{"formula": "hexagonal AsPZr₂", "sg": "P6₃/mmc", "xc": "r²SCAN", "reflectance (450 nm) [%]": 43, "reflectance (550 nm) [%]": 48, "reflectance (633 nm) [%]": 48, "reflectance (650 nm) [%]": 49}
{"formula": "orthorhombic CuInSSe₂Ti", "sg": "Cmcm", "xc": "r²SCAN", "reflectance (450 nm) [%]": 37, "reflectance (550 nm) [%]": 40, "reflectance (633 nm) [%]": 46, "reflectance (650 nm) [%]": 47}
{"formula": "tetragonal O₆Pd₂Te", "sg": "P4₂/mnm", "xc": "r²SCAN", "reflectance (450 nm) [%]": 27, "reflectance (550 nm) [%]": 23, "reflectance (633 nm) [%]": 37, "reflectance (650 nm) [%]": 43}
{"formula": "rhombohedral Ag₃GaY₄", "sg": "R-3m", "xc": "r²SCAN", "reflectance (450 nm) [%]": 39, "reflectance (550 nm) [%]": 43, "reflectance (633 nm) [%]": 46, "reflectance (650 nm) [%]": 47}
{"formula": "orthorhombic Ag₅YZn₂", "sg": "Immm", "xc": "r²SCAN", "reflectance (450 nm) [%]": 57, "reflectance (550 nm) [%]": 72, "reflectance (633 nm) [%]": 77, "reflectance (650 nm) [%]": 78}
{"formula": "tetragonal CuMg₂", "sg": "I4/mcm", "xc": "r²SCAN", "reflectance (450 nm) [%]": 80, "reflectance (550 nm) [%]": 86, "reflectance (633 nm) [%]": 87, "reflectance (650 nm) [%]": 88}
{"formula": "tetragonal AsSiZr₄", "sg": "P4/mcc", "xc": "r²SCAN", "reflectance (450 nm) [%]": 49, "reflectance (550 nm) [%]": 51, "reflectance (633 nm) [%]": 56, "reflectance (650 nm) [%]": 56}
{"formula": "hexagonal Ga₂Pt₄ScY", "sg": "P-6m2", "xc": "r²SCAN", "reflectance (450 nm) [%]": 43, "reflectance (550 nm) [%]": 47, "reflectance (633 nm) [%]": 52, "reflectance (650 nm) [%]": 53}
{"formula": "tetragonal Au₄Ba₂GeSb₃", "sg": "P-4m2", "xc": "r2SCAN+rVV10", "reflectance (450 nm) [%]": 48, "reflectance (550 nm) [%]": 49, "reflectance (633 nm) [%]": 46, "reflectance (650 nm) [%]": 46}
{"formula": "cubic AlCuHfPd", "sg": "F-43m", "xc": "r²SCAN", "reflectance (450 nm) [%]": 34, "reflectance (550 nm) [%]": 44, "reflectance (633 nm) [%]": 57, "reflectance (650 nm) [%]": 58}
{"formula": "hexagonal Mn₃Mo₄", "sg": "P6/mmm", "xc": "r²SCAN", "reflectance (450 nm) [%]": 57, "reflectance (550 nm) [%]": 60, "reflectance (633 nm) [%]": 63, "reflectance (650 nm) [%]": 63}
{"formula": "orthorhombic C₂Fe₂Sc", "sg": "Fddd", "xc": "r²SCAN", "reflectance (450 nm) [%]": 46, "reflectance (550 nm) [%]": 50, "reflectance (633 nm) [%]": 49, "reflectance (650 nm) [%]": 49}
{"formula": "Y6PS5", "sg": "C2/m", "xc": "r²SCAN", "reflectance (450 nm) [%]": 6, "reflectance (550 nm) [%]": 65, "reflectance (633 nm) [%]": 82, "reflectance (650 nm) [%]": 84}
{"formula": "Sc6Ge2AsS3", "sg": "C2/m", "xc": "r²SCAN", "reflectance (450 nm) [%]": 36, "reflectance (550 nm) [%]": 41, "reflectance (633 nm) [%]": 42, "reflectance (650 nm) [%]": 42}
{"formula": "tetragonal Ba₂Pt₃RhSn₄", "sg": "P-4m2", "xc": "r²SCAN", "reflectance (450 nm) [%]": 46, "reflectance (550 nm) [%]": 55, "reflectance (633 nm) [%]": 61, "reflectance (650 nm) [%]": 62}
{"formula": "rhombohedral As₃PSc₈Se₃", "sg": "R-3m", "xc": "r²SCAN", "reflectance (450 nm) [%]": 35, "reflectance (550 nm) [%]": 27, "reflectance (633 nm) [%]": 23, "reflectance (650 nm) [%]": 27}
{"formula": "TiVMo3", "sg": "Cmcm", "xc": "r²SCAN", "reflectance (450 nm) [%]": 59, "reflectance (550 nm) [%]": 62, "reflectance (633 nm) [%]": 63, "reflectance (650 nm) [%]": 63}
{"formula": "NiRhIr", "sg": "I4mm", "xc": "r²SCAN", "reflectance (450 nm) [%]": 75, "reflectance (550 nm) [%]": 75, "reflectance (633 nm) [%]": 78, "reflectance (650 nm) [%]": 78}
{"formula": "tetragonal LiPRh", "sg": "P4/nmm", "xc": "r²SCAN", "reflectance (450 nm) [%]": 46, "reflectance (550 nm) [%]": 36, "reflectance (633 nm) [%]": 30, "reflectance (650 nm) [%]": 29}
{"formula": "Sc2Mo3Si4", "sg": "P21/c", "xc": "r²SCAN", "reflectance (450 nm) [%]": 49, "reflectance (550 nm) [%]": 50, "reflectance (633 nm) [%]": 51, "reflectance (650 nm) [%]": 51}
{"formula": "monoclinic P₄ScY₂Zr", "sg": "P2/m", "xc": "r²SCAN", "reflectance (450 nm) [%]": 40, "reflectance (550 nm) [%]": 39, "reflectance (633 nm) [%]": 35, "reflectance (650 nm) [%]": 35}
{"formula": "Hf2IrGe", "sg": "P21/m", "xc": "r²SCAN", "reflectance (450 nm) [%]": 43, "reflectance (550 nm) [%]": 47, "reflectance (633 nm) [%]": 50, "reflectance (650 nm) [%]": 50}
{"formula": "monoclinic P₂Sc₆Se₃Te", "sg": "C2/m", "xc": "r²SCAN", "reflectance (450 nm) [%]": 27, "reflectance (550 nm) [%]": 21, "reflectance (633 nm) [%]": 21, "reflectance (650 nm) [%]": 22}
{"formula": "PdCu6Zn2", "sg": "C2/m", "xc": "r²SCAN", "reflectance (450 nm) [%]": 55, "reflectance (550 nm) [%]": 66, "reflectance (633 nm) [%]": 81, "reflectance (650 nm) [%]": 84}
{"formula": "orthorhombic Pd₅Pt₆Ti", "sg": "Immm", "xc": "r²SCAN", "reflectance (450 nm) [%]": 68, "reflectance (550 nm) [%]": 71, "reflectance (633 nm) [%]": 72, "reflectance (650 nm) [%]": 72}
{"formula": "tetragonal AsBaSn", "sg": "P4/nmm", "xc": "r2SCAN+rVV10", "reflectance (450 nm) [%]": 29, "reflectance (550 nm) [%]": 33, "reflectance (633 nm) [%]": 43, "reflectance (650 nm) [%]": 43}
{"formula": "monoclinic Se₅Sn₅Te", "sg": "C2/m", "xc": "r2SCAN+rVV10", "reflectance (450 nm) [%]": 57, "reflectance (550 nm) [%]": 58, "reflectance (633 nm) [%]": 52, "reflectance (650 nm) [%]": 51}
{"formula": "BaAl11", "sg": "I41/amd", "xc": "r²SCAN", "reflectance (450 nm) [%]": 82, "reflectance (550 nm) [%]": 83, "reflectance (633 nm) [%]": 84, "reflectance (650 nm) [%]": 84}
{"formula": "GdPaRu2", "sg": "P4/mmm", "xc": "r²SCAN", "reflectance (450 nm) [%]": 54, "reflectance (550 nm) [%]": 52, "reflectance (633 nm) [%]": 51, "reflectance (650 nm) [%]": 52}
{"formula": "monoclinic Ge₂Zr₅", "sg": "C2/c", "xc": "r²SCAN", "reflectance (450 nm) [%]": 49, "reflectance (550 nm) [%]": 50, "reflectance (633 nm) [%]": 51, "reflectance (650 nm) [%]": 51}
{"formula": "HfZnGe", "sg": "I4/mmm", "xc": "r²SCAN", "reflectance (450 nm) [%]": 48, "reflectance (550 nm) [%]": 49, "reflectance (633 nm) [%]": 43, "reflectance (650 nm) [%]": 44}
{"formula": "LaMg2Al10", "sg": "Fmmm", "xc": "r²SCAN", "reflectance (450 nm) [%]": 80, "reflectance (550 nm) [%]": 82, "reflectance (633 nm) [%]": 82, "reflectance (650 nm) [%]": 82}